First-principles data

YBiV2O8 [I-4m2] / PET-OMat-S (machine-learned potential) / E_mix (ref. YVO4 and BiVO4, both I41/amd) 4.004 meV atom⁻¹